Crystal & Symmetry & Method & Remark & Result \\
\hline
FeNi2Cu & R-3m & r2SCAN & - & energy above the convex hull 92 meV atom⁻¹; cohesive energy of the solid 4.47 eV/atom; density of states at the Fermi level 0.66 per eV per atom; bare electronic specific heat coefficient γ 6.24 mJ/(mol K²); density 8.87 g/cm^3 \\
BaFe2PAs & Fmm2 & PBEsol+DMFT & - & electronic specific heat coefficient 9.640 mJ/(mol K²) \\
Zn$_{6}$AuFe & P4/mmm & r2SCAN & - & energy above the convex hull 46 meV atom⁻¹; cohesive energy of the solid 2.17 eV/atom; density of states at the Fermi level 0.37 per eV per atom; bare electronic specific heat coefficient γ 7.04 mJ/(mol K²); density 9.56 g/cm^3; SOC-corrected formation energy -0.062 eV/atom \\
TcNp$_{3}$Na$_{4}$N$_{8}$ & R-3m & r2SCAN & - & cohesive energy of the solid 4.76 eV/atom; density of states at the Fermi level 0.21 per eV per atom; bare electronic specific heat coefficient γ 8.0 mJ/(mol K²); density 7.66 g/cm^3; SOC-corrected formation energy -0.925 eV/atom \\
ZnNi$_{2}$CoN & P4/mmm & r2SCAN & - & energy above the convex hull 0.0 meV atom⁻¹; cohesive energy of the solid 4.20 eV/atom; density of states at the Fermi level 0.35 per eV per atom; bare electronic specific heat coefficient γ 4.15 mJ/(mol K²); density 8.19 g/cm^3 \\
Co$_{2}$FeIr$_{6}$Zr$_{3}$ & C2/m & PBEsol+DMFT & not the ground state & electronic specific heat coefficient 60.53 mJ/(mol K²) \\
CuCN$_{2}$ & Cmcm & r2SCAN+rVV10 & - & phonon entropy S$_{ph}$(50 K) 6.4 J/(mol K); phonon entropy S$_{ph}$(100 K) 20.8 J/(mol K); phonon entropy S$_{ph}$(200 K) 50.0 J/(mol K); phonon entropy S$_{ph}$(298 K) 74.4 J/(mol K); phonon entropy S$_{ph}$(600 K) 127.2 J/(mol K); phonon entropy S$_{ph}$(1000 K) 172.0 J/(mol K) \\
Rb$_{6}$SiF$_{12}$ & R-3 & r2SCAN & - & energy above the convex hull 89 meV atom⁻¹; cohesive energy of the solid 3.82 eV/atom; density of states at the Fermi level 0.67 per eV per atom; bare electronic specific heat coefficient γ 30.0 mJ/(mol K²); density 3.25 g/cm^3 \\